Simulation summary

AgIn5Se8 (C2)
functional: r²SCAN+rVV10
splitting of the top two valence bands: 0.06 eV